DFT results

intermetallic Ca₂Cu₂Sn₃ in Cmcm was studied in DFT (r2SCAN), where its real permittivity ε′ at 633 nm equals 7.3 and its imaginary part of the dielectric constant at a wavelength of 633 nm equals 22.